First-principles data

r2SCAN+rVV10 predicts that C6H6N2O8U (space group Pc) has a mean phonon frequency ⟨ω⟩ for U atoms of 135 cm-1, a mean phonon frequency ⟨ω⟩ for C atoms of 920 cm-1, a mean phonon frequency ⟨ω⟩ for O atoms of 453 cm-1, a mean phonon frequency ⟨ω⟩ for N atoms of 727 cm-1 and a mean phonon frequency ⟨ω⟩ for H atoms of 1658 cm-1. PBEsol+DMFT at 600 K with a fixed double counting, paramagnetic gives Na2CoSn5 (space group C2) (double counting: fixed, bands: pbesol, kelvin: 600) a computed paramagnetic-phase band gap from dynamical mean-field theory of 0.0 eV, a m*/m_DFT from DMFT of 2.04, a γ per formula unit (DMFT) of 21.4 mJ/(mol K²), a maximum persistent local moment μ_loc (one Cartesian component, paramagnetic DMFT) of 0.93 μB and a largest DMFT instantaneous on-site magnetic moment (z component) of 1.55 μB. r2SCAN and HSE06 gives 6H-Ru2HoBa3O9 an optical permittivity ε_opt of 5.60, an ionic dielectric constant of 18.3, a refractive index n of 2.37, a double refraction of 0.513, a reflectivity below the band gap of 0.165 and a clamped-ion polarisability of 31.5 Å³ per formula unit. HSE06 + SOC gives positive charge carriers (holes) in In2CaAs2 (space group R-3m) an absolute Seebeck coefficient S(T = 300 K) at doping level N = 1e+18 cm⁻³ of 312 μV/K, an absolute Seebeck coefficient S(T = 300 K) at doping level N = 1e+19 cm⁻³ of 137 μV/K and an absolute Seebeck coefficient S(T = 300 K) at doping level N = 1e+20 cm⁻³ of 39 μV/K. DFT (r2SCAN) predicts that AuPt4Y (space group F-43m) has a bare Drude plasma energy of 5.26 eV, a total solar absorptance of an opaque surface of 38 %, a luminous transmittance of a 10 nm thick film of 18 % and a mean imaginary dielectric constant ε₂ due to interband transitions at wavelengths of 800 to 2500 nm of 34. GW (G0W0 from r2SCAN) predicts that MoAl2O6 (space group P4_2/mnm) has a computed lowest direct bandgap of 2.49 eV, a quasiparticle weight at the valence band maximum of 0.73, a Z(CBM) of 0.76, a computed band gap with SOC of 2.49 eV and a computed minimum direct band gap with spin-orbit coupling of 2.49 eV. DFT (r2SCAN) predicts that LaPdSnGe (space group Cmcm) has an occupation n_5d per La atom of 2.1, a centroid of the occupied La 5d PDOS (E_F = 0) of -2.34 eV, an occupation n_4f per La atom of 0.2, a centroid of the occupied La 4f PDOS (E_F = 0) of -1.62 eV, an occupation n_4d per Pd atom of 9.2 and a centroid of the occupied Pd 4d PDOS (E_F = 0) of -3.78 eV. DFT (r2SCAN) predicts that Pd4Zr3Ge2Si2 (space group Immm) has a d_NN(Pd–Ge) of 2.48 Å, a d_NN(Pd–Si) of 2.48 Å, a d_NN(Zr–Si) of 2.84 Å and a d_NN(Zr–Ge) of 2.89 Å. r2SCAN+rVV10 gives Tl3NpTi2Te6 (space group C2/m) a g(E_F) of 0.028 per eV per atom. DFT (r2SCAN) predicts that TiCeN2 (space group Pnma) has an atomic volume of 12.7 Å3/atom. r2SCAN+rVV10 predicts that amorphous silicon magnesium oxynitride (Si0.8Mg0.2O1.4N0.267) (remark: a learned potential made the glass) has a ρ of 2.61 g/cm3. r2SCAN+rVV10 predicts that SnS2 (space group R-3m) has an atomic volume of 25.7 Å3/atom. r2SCAN+rVV10 gives C7H10Al3FNO12P3 (space group P-1) a principal EFG component V_zz at the N site of -1.40 ×10²¹ V/m², a N-site field-gradient asymmetry parameter of 0.50, a N quadrupolar coupling magnitude of 0.693 MHz, a position of the highest-frequency peak in the nitrogen NQR spectrum of 0.605 MHz, a principal EFG component V_zz at the F site of -6.87 ×10²¹ V/m² and a F-site field-gradient asymmetry parameter of 0.57. DFT (r2SCAN) gives Y2H2TeSe (space group P-3m1) a principal EFG component V_zz at the Te site of 12.8 ×10²¹ V/m², a Te-site field-gradient asymmetry parameter of 0.00, a principal EFG component V_zz at the Se site of 4.53 ×10²¹ V/m² and a Se-site field-gradient asymmetry parameter of 0.00. DFT (r2SCAN) gives AcCe2LaN4 (space group P2/m) an atomic volume of 17.9 Å3/atom. DFT (r2SCAN) gives MnLuGe2 (space group Cmmm) a g(E_F) of 0.34 per eV per atom. hybrid DFT (HSE06) gives Li2CaCeCl8 (space group P-1) a computed lowest direct bandgap of 2.77 eV and a computed band gap with SOC of 2.66 eV. DFT (r2SCAN) predicts that Sc2CaSiS2 (space group Cmcm) has a magnetic moment of 0.00 Bohr magnetons per atom. DFT (r2SCAN) gives IrCoO4 (space group Cmmm) a modulus of elasticity in shear of 125 GPa and an elastic modulus of 326 GPa. DFT (r2SCAN) gives Cd3BeSeTe3 (space group P3m1) an atomic volume of 30.4 Å3/atom. r2SCAN+rVV10 gives a zircon-type VLuO4(100) slab (space group I4_1/amd) a γ_surf of 0.84 J/m². DFT (r2SCAN) predicts that Fe5SiC (space group Cmc2_1) has an average Bader charge of Fe of 0.31 e, an average Bader charge of Si of -0.25 e and an average Bader charge of C of -1.30 e. HSE06 + SOC predicts that n-type carriers in ZrTeO5 (space group C2/c) has a maximum power factor per unit relaxation time (PF/τ) at 300 K of 3.6 ×10¹⁰ W/(m K² s), a maximum power factor per unit relaxation time (PF/τ) at 600 K of 10 ×10¹⁰ W/(m K² s) and a maximum power factor per unit relaxation time (PF/τ) at 900 K of 21 ×10¹⁰ W/(m K² s). DFT (r2SCAN) predicts that PtPd2B (space group Imm2) has an atomic volume of 13.3 Å3/atom. DFT (r2SCAN) gives Be4Hg3S3Te4 (space group R3m) a density of states within about 0.4 eV of the Fermi energy of 0.078 states/eV per atom. DFT (r2SCAN) gives BiPt2Pd4 (space group C2/m) a mean imaginary dielectric constant ε₂ due to interband transitions at wavelengths of 800 to 2500 nm of 66. DFT (r2SCAN) predicts that W2GaNaO8 (space group P2/c) has an energy above the convex hull of 0.0 meV/atom, an E_coh per atom of 5.84 eV/atom, a mass density of 7.05 g/cm3 and an energy of formation including the spin-orbit interaction of -2.281 eV/atom. DFT (r2SCAN) gives a Cd2Mg4SeS5(11-20) slab (space group P3m1) a γ_surf of 0.52 J/m². DFT (r2SCAN) gives ZrSe3 (space group P2_1/m) an average high-frequency dielectric constant ε_∞ of 9.30, an orientationally averaged static dielectric constant ε(0) of 12.4, a mean polar optical phonon energy of 27 meV and an average phonon energy ⟨ħω⟩ of 19 meV. In the lab, unstrained MoGe2 (phase not stated) shows a band gap of 0 eV (metallic, no gap). hybrid DFT (HSE06) predicts that β-MoGe2 (space group I4/mmm) (-3.6% uniaxial strain along [100]) has a computed E_g of 0.00 eV. PET-OMAD-S+D3(BJ) (machine-learned potential) predicts that InAg2ScO4 (space group P-3m1) has an atomic volume of 13.8 Å3/atom. DFT (r2SCAN) predicts that Y2ScSi2 (space group P4/mbm) has a PDOS(E_F) of yttrium 4d orbitals per eV per atom of Y of 0.58, a PDOS(E_F) of scandium 3d orbitals per eV per atom of Sc of 0.93 and a PDOS(E_F) of silicon 3p orbitals per eV per atom of Si of 0.16.